{"compound": "3R β-CuCNS", "space_group": "R3m", "system": "-1% uniaxial strain along [11-20]", "method": "r²SCAN", "lowest optical phonon at the zone centre (negative if imaginary) [cm⁻¹]": 119.9, "mean electronic relative permittivity": 4.612, "long-wavelength refractive index (mean over directions)": 2.148}
{"compound": "GaZr4C2", "space_group": "P63/mmc", "method": "r²SCAN", "volume [Å³/atom]": 17.1}
{"compound": "TiV2O4", "space_group": "P1", "method": "r²SCAN", "bulk modulus [GPa]": 165}
{"compound": "SnGeSi8", "space_group": "P1", "system": "neutral Si interstitial, 30-atom cell", "method": "vdW-DF-cx", "calculated gap between filled and empty levels [eV]": 0.000}
{"compound": "Tl2Pt3", "space_group": "P63/mmc", "method": "r²SCAN", "mean Bader charge (Pt) [e]": -0.36, "mean Bader charge (Tl) [e]": 0.55}
{"compound": "Zr2InSbTe2", "space_group": "P-4m2", "method": "r²SCAN", "magnetic moment [μB/atom]": 0.00}
{"compound": "Ga3RhSr", "space_group": "P63/mmc", "method": "r²SCAN", "mean Bader charge (Sr) [e]": 1.30, "mean Bader charge (Rh) [e]": -0.83, "mean Bader charge (Ga) [e]": -0.16}
{"compound": "Hg7P4Br6", "space_group": "P21/c", "method": "r2SCAN+rVV10", "formation energy [eV/atom]": -0.38}